First-principles data

At the r2SCAN+rVV10 with HSE06 band edges level, interstitial Sn (Snᵢ) in 2H-tin disulfide (growth conditions most conducive to defect formation) (remark: further charges may be stable) shows a defect formation energy E^f for a mid-gap Fermi level of 0.27 eV.
At the r2SCAN with HSE06 band edges level, interstitial O (Oᵢ) in brookite titanium dioxide (Pbca) (growth conditions most conducive to defect formation) (remark: further charges may be stable) shows a defect formation energy E^f for a mid-gap Fermi level of 2.89 eV.
According to r2SCAN with HSE06 band edges, F at the Se position (F_Se) in HgGa₄P₄Se (R3m) (growth conditions most conducive to defect formation) has a defect formation energy E^f for a mid-gap Fermi level of 0.21 eV.
At the r2SCAN with HSE06 band edges level, Te at the As position (Te_As) in CaGa₂As₂ (P6₃/mmc) (growth conditions most conducive to defect formation) (remark: further charges may be stable) shows a defect formation energy E^f for a mid-gap Fermi level of 1.82 eV.